DFT results

Within OFR2, Na2HOBr in P2_1/m is found to have a volume of the conventional unit cell of 160.4 Å³ and a number of formula units Z of 2.
P3-type sodium cobalt oxide was studied in r2SCAN+U, where its volume of the unit cell (hexagonal axes) equals 113.0 Å³ and its number of formula units Z equals 3.
Within PBEsol, FeRu3Ga4 in P4/mmm is found to have a unit-cell volume of 104.0 Å³ and a number of formula units Z of 1.
TaZr3C2Ge2 in Cmm2 was studied in PBE, where its cell volume equals 326.6 Å³, its number of atoms in the cell equals 16 and its volume per atom equals 20.41 Å³.
CrO3 (chromic anhydride) in Ama2 was studied in LDA+U, where its volume of the conventional unit cell equals 205.3 Å³, its number of formula units Z equals 4 and its volume per atom equals 12.83 Å³.
GaAlB2As4 in Amm2 was studied in r2SCAN, where its conventional cell volume equals 288.8 Å³, its number of atoms in the cell equals 16 and its volume per atom equals 18.05 Å³.
Within r2SCAN+D4, BiSc2Te3 in P-3m1 is found to have a cell volume (Z = 2) of 377.4 Å³.
NbMoCN in Pmm2 was studied in SevenNet-l3i5 (machine-learned potential), where its cell volume equals 86.44 Å³, its number of formula units Z equals 2 and its volume per atom equals 10.81 Å³.
Within r2SCAN, B1 potassium hydride is found to have a volume of the conventional unit cell (8 atoms) of 181.7 Å³ and a volume per atom of 22.71 Å³.
CuGe2As3 in Cc was studied in r2SCAN+rVV10, where its unit cell volume (Z = 4) equals 520.8 Å³ and its volume per atom equals 21.70 Å³.
ZrTaCN in P4/mmm was studied in PBEsol, where its cell volume V (Z = 1) equals 45.56 Å³.
Al (aluminium) in I4/mmm was studied in EAM (force field), where its unit cell volume equals 33.50 Å³ and its number of atoms in the cell equals 2.
Sr6ZnIn in Cmmm was studied in r2SCAN, where its unit-cell volume equals 695.2 Å³ and its number of atoms in the cell equals 16.
Within r2SCAN, Rb3AgPb2F9 in P-3m1 is found to have a unit cell volume (Z = 1) of 299.4 Å³.
Within r2SCAN, Ca2MgGeS4 in P3m1 is found to have a unit-cell volume of 512.4 Å³ and a number of atoms in the cell of 24.
Within r2SCAN, Ta2TiC3 in P-3m1 is found to have a unit cell volume of 65.06 Å³ and a number of atoms in the cell of 6.
LaScSe2 in R3m was studied in optB86b-vdW, where its unit cell volume (hexagonal axes, 12 atoms) equals 288.1 Å³.
Within r2SCAN, Cu8Au3 in C2/m is found to have a conventional cell volume (22 atoms) of 290.4 Å³ and a volume per atom of 13.20 Å³.
Within r2SCAN+rVV10, Ta2W2Ti in I4mm is found to have a volume of the conventional unit cell (10 atoms) of 166.7 Å³.
Fe2C (diiron carbide) in Pnnm was studied in OFR2, where its cell volume V (6 atoms) equals 55.80 Å³.
Within PET-MAD-S 1.6 (machine-learned potential), Ba3Al4 in Immm is found to have a conventional cell volume (Z = 2) of 491.6 Å³.
Li5Au8Sn3 in Pm-3m was studied in PBEsol, where its volume of the conventional unit cell equals 267.4 Å³ and its number of atoms in the cell equals 16.
InCu in Cmcm was studied in r2SCAN, where its volume of the conventional unit cell (Z = 4) equals 139.8 Å³ and its volume per atom equals 17.47 Å³.
Within PET-OMAD-S (machine-learned potential), AuCu2 in P-3m1 is found to have a conventional cell volume of 40.79 Å³, a number of formula units Z of 1 and a volume per atom of 13.60 Å³.